DFT results

formula; space group; system; method; remark; result; experimental value
MoAl₂O₆; P4₂/mnm, tetragonal; v_O, site 8j at 0.3 0.3 0.33; DD-RSH-CAM; further charges may be stable; "(2+/+) defect level above the top of the valence band 2.52 eV; (2+/+) defect level below the bottom of the conduction band 0.53 eV"; -
monoclinic ScSr₂SbO₆; -; v_O, site 4e at 0.31 0.23 0.03; DD-RSH-CAM; further charges may be stable; "(2+/+) defect level above the top of the valence band 3.71 eV; (2+/+) defect level below the bottom of the conduction band 3.62 eV; (+/0) defect level above the top of the valence band 3.78 eV; (+/0) defect level below the bottom of the conduction band 3.55 eV"; -
monoclinic HfO2; P21/c; Lu on Hf's site next to Sr on Hf's site; HSE06; "the host may rearrange around Lu_Hf–Sr_Hf(0); the host may rearrange around Lu_Hf–Sr_Hf(-1)"; "(0/−) defect level above the top of the valence band 0.81 eV; (0/−) defect level below the bottom of the conduction band 4.87 eV"; -
Ag2CdZn3Ga2S8; P1; N on S's site, site 1a at 0.85 0.82 0.74; r2SCAN with HSE06 band edges; -; "(0/−) defect level above the top of the valence band 0.73 eV; (0/−) defect level below the bottom of the conduction band 1.93 eV"; -
Si; -; H_Si; r2SCAN with HSE06 band edges; -; "(+/0) defect level above the top of the valence band 0.39 eV; (+/0) defect level below the bottom of the conduction band 0.75 eV; (0/−) defect level above the top of the valence band 0.92 eV; (0/−) defect level below the bottom of the conduction band 0.22 eV"; Si (Fd-3m): defect level below the conduction band = 175 meV (single crystal, for H, donor (0/+), bond-centred H, electron emission activation energy, Laplace DLTS), defect level below the conduction band = 0.16 eV (for H, donor, DLTS), defect level below the conduction band = 0.6 eV (for H, acceptor (0/-), isolated atomic hydrogen), defect level below the conduction band = 0.6 eV (for H, acceptor, H0/H- transition, isolated monatomic hydrogen, approximate, capacitance transient)
Cd₄Te₃Se; Pmm2, orthorhombic; v_Se; r2SCAN+rVV10 with HSE06 band edges; further charges may be stable; "(2+/0) defect level above the top of the valence band 0.64 eV; (2+/0) defect level below the bottom of the conduction band 0.76 eV"; -
ZnCd₃Te₄; P-43m, cubic; Li_Cd; r2SCAN+rVV10 with HSE06 band edges; -; "(0/−) defect level above the top of the valence band 0.08 eV; (0/−) defect level below the bottom of the conduction band 1.63 eV"; -
Cs₂UO₉P₂; Pmmn, orthorhombic; Csᵢ; HSE06; further charges may be stable; "(+/0) defect level above the top of the valence band 3.47 eV; (+/0) defect level below the bottom of the conduction band 0.88 eV"; -
HoAl3(BO3)4; R32; N on O's site, site 9e at 0.59 0 0.5; r2SCAN with HSE06 band edges; "further charges may be stable; 4f levels left out"; "(0/−) defect level above the top of the valence band 2.90 eV; (0/−) defect level below the bottom of the conduction band 4.63 eV"; -
orthorhombic ZnSb; Pbca; C on Sb's site; r2SCAN with HSE06 band edges; -; "(0/−) defect level above the top of the valence band 0.00 eV; (0/−) defect level below the bottom of the conduction band 0.62 eV"; -
AgCuGa2Se4; I-4; Ni on Cu's site; HSE06; -; "(+/0) defect level above the top of the valence band 0.46 eV; (+/0) defect level below the bottom of the conduction band 0.85 eV"; -
quartz-type GeO₂; -; P_Ge; HSE06; the host may rearrange around P_Ge(-1); "(+/−) defect level above the top of the valence band 5.34 eV; (+/−) defect level below the bottom of the conduction band 0.12 eV"; -
SnAu₃P₇; P2₁/m, monoclinic; S_P, site 4f at 0.28 0.09 0.2; DD-RSH-CAM; -; "(+/0) defect level above the top of the valence band 0.38 eV; (+/0) defect level below the bottom of the conduction band 0.01 eV"; -
monoclinic ZrO₂; -; N_O-Cl_O pair; PBE0; at or just beyond a band edge in HSE06; "(−/2−) defect level above the top of the valence band 5.63 eV; (−/2−) defect level below the bottom of the conduction band 0.34 eV"; -
Li8PbO6; R-3; Sm on Pb's site; r2SCAN with HSE06 band edges; "further charges may be stable; 4f levels left out"; "(0/−) defect level above the top of the valence band 1.47 eV; (0/−) defect level below the bottom of the conduction band 2.61 eV"; -
Sr2YTaO6; P21/c; Ta vacancy; HSE06; -; "(−/3−) defect level above the top of the valence band 2.37 eV; (−/3−) defect level below the bottom of the conduction band 3.10 eV; (3−/5−) defect level above the top of the valence band 2.47 eV; (3−/5−) defect level below the bottom of the conduction band 3.00 eV"; -
VK₃O₃S; P2₁/m, monoclinic; Ba_K, site 2e at 0.26 0.25 0.5; HSE06; further charges may be stable; "(+/0) defect level above the top of the valence band 3.52 eV; (+/0) defect level below the bottom of the conduction band 0.81 eV"; -
InBiSe₃; Cmc2₁, orthorhombic; v_Bi; r2SCAN+rVV10 with HSE06 band edges; further charges may be stable; "(+/3−) defect level above the top of the valence band 0.67 eV; (+/3−) defect level below the bottom of the conduction band 0.81 eV"; -
BeSiP2; I-42d; C on P's site; r2SCAN with HSE06 band edges; -; "(0/−) defect level above the top of the valence band 0.09 eV; (0/−) defect level below the bottom of the conduction band 1.78 eV"; -
Ta₂O₅ glass; -; Nb_Ta, mean over sites; HSE06; "this method failed its lab check; a learned potential made the glass; often metastable"; "(−/2−) defect level above the top of the valence band 4.88 eV; (−/2−) defect level below the bottom of the conduction band 0.00 eV"; -
Ta₂MgO₆; P4₂/mnm, tetragonal; W_Ta; DD-RSH-CAM; -; "(+/0) defect level above the top of the valence band 3.50 eV; (+/0) defect level below the bottom of the conduction band 2.06 eV; (2−/3−) defect level above the top of the valence band 5.51 eV"; -
NaSi; C2/c, monoclinic; v_Na, site 8f at 0.13 0.09 0.46; r2SCAN with HSE06 band edges; -; "(0/−) defect level above the top of the valence band 0.05 eV; (0/−) defect level below the bottom of the conduction band 1.63 eV"; -
KNaTe; Pnma; Sr on K's site; r2SCAN+rVV10 with HSE06 band edges; further charges may be stable; "(+/0) defect level above the top of the valence band 2.84 eV; (+/0) defect level below the bottom of the conduction band 0.06 eV"; -
Ga₃Cu₃Te₄Se₂; C2, monoclinic; Hᵢ; HSE06; -; "(+/−) defect level above the top of the valence band 0.69 eV; (+/−) defect level below the bottom of the conduction band 0.62 eV"; -